Crystal, Space group, Case, Functional, Remark, Result
Ti3NiRu2, "P4/mmm, tetragonal", -, DFT (r2SCAN), -, elastic constant (C11) 370 GPa; elastic constant (C12) 128 GPa; elastic constant (C13) 131 GPa; elastic constant (C33) 326 GPa; elastic constant (C44) 85.6 GPa; elastic constant (C66) 82.7 GPa
arsenopyrite (iron sulfarsenide), -, -, DFT (r2SCAN), -, nearest neighbours (Fe–S) 2.17 Å; nearest neighbours (As–S) 2.37 Å
Cs3K3BrCl2I3, "Cm, monoclinic", -, DFT (LDA), -, volume 38.7 Å³/atom
Mg4ZnSn3, P4/mmm, "(110) surface, 4.5 Å film", DFT (r2SCAN), doubtful, work function 3.88 eV
Ag5CuS3, C2/m, -, DFT (r2SCAN), -, mean Bader charge (Ag) 0.35 e; mean Bader charge (Cu) 0.50 e; mean Bader charge (S) -0.76 e
AlMo5, Cmmm, +0.75% biaxial strain in the (010) plane, DFT-PBEsol, -, volume 15.3 Å³/atom
YIr3, R-3m, -, DFT (r2SCAN), -, resistivity times mean free path along worst axis 15.5 ×10⁻¹⁶ Ω m²
Cs2KBiBr6, Fm-3m, -, DFT-PBEsol, -, volume 41.0 Å³/atom
P-3m1 SnS2(0001) on Immm Sr2PdO3(001), -, -, r²SCAN+rVV10, -, work of separation 0.556 J/m²; shortest distance across 3.15 Å; interface dipole 2.53 eV
Ba6SrZr(BO3)6, "R-3, rhombohedral", Be_B, r²SCAN with HSE06 band edges, -, transition level above valence band (+1/0) 1.14 eV; transition level below conduction band (+1/0) 4.73 eV; transition level above valence band (0/-1) 1.36 eV; transition level below conduction band (0/-1) 4.52 eV
wurtzite beryllium sulphide, "P6_3mc, hexagonal", 16 GPa, PBEsol on HSE06 bands+SOC, doubtful, electron mobility at 300 K (mean over directions) 1187 cm²/(V s); electron mobility at 300 K (in the basal plane) 941.2 cm²/(V s); electron mobility at 300 K (along c) 1677 cm²/(V s)
La0.5Y0.5Al0.5Ga0.5O3/LaAlO3 heterojunction on a (001) La0.5Y0.5Al0.5Ga0.5O3 substrate, -, -, a dielectric-dependent hybrid+SOC, -, hole barrier from the first layer into the second -0.149 eV; calculated first layer's gap 7.115 eV; calculated second layer's gap 5.657 eV
Sc3PS2, P-3m1, -, DFT (r2SCAN), -, volume 18.1 Å³/atom
alpha-ditantalum carbide, "P-3m1, trigonal", -, WC, -, density of states within about 0.2 eV of the Fermi level 0.240 states/eV per atom; mean Fermi velocity 4.475 10⁵ m/s
SrPd3Ga2, "P6/mmm, hexagonal", -, DFT (r2SCAN), -, nearest neighbours (Pd–Ga) 2.57 Å; nearest neighbours (Sr–Ga) 3.29 Å
Ag2CdSiSe4, Pmn21, Ag vacancy, a hydrogen-like model (on r²SCAN's band mass), a hydrogen-like estimate, "defect's acceptor level, above the valence-band top 0.09 eV; defect's deepest level, from the nearer band edge 0.09 eV"
Cd2Zr3O8, C2/m, -2.4% uniaxial strain along [001], DFT (r2SCAN), without LO-TO splitting, highest zone-center phonon frequency 659 cm-1
La2Ag2O2TeSe, P4mm, F on O's site, hybrid DFT (HSE06), -, transition level above valence band (+1/0) 2.04 eV; transition level below conduction band (+1/0) 0.01 eV
YBCO6.5 (Ba4Y2Cu6O13), "Fmmm, orthorhombic", -, DFT (r2SCAN), -, hole mass (along a) 0.44 m_e; hole mass (along b) 0.44 m_e; hole mass (along c) 42 m_e
Ba3SmInS6, "R-3c, rhombohedral", -, r²SCAN+rVV10, -, mean on site force constant (Ba) 69 N/m; mean on site force constant (Sm) 141 N/m; mean on site force constant (In) 127 N/m; mean on site force constant (S) 89 N/m
YAl2B28, "P1, triclinic", -, DFT (r2SCAN), -, mean electron effective mass 0.64 m_e
SnPbSi, "Imm2, orthorhombic", lattice fixed to that of SnGeSi, DFT-PBEsol, -, lowest optical phonon at the zone centre (negative if imaginary) -72.66 cm⁻¹
Cs2NaAlBi2, "Ibam, orthorhombic", -, r²SCAN+rVV10 shifted to the HSE06 gap, -, calculated onset above band gap 0.15 eV; onset of direct absorption at 10 per μm 1.91 eV; direct absorption at 589 nm 15 per μm; efficiency of an ideal solar cell 0.5 μm thick by direct absorption 28.1 %
K3TaO4, "Fmm2, orthorhombic", -, DFT (r2SCAN), -, mean electron effective mass 0.60 m_e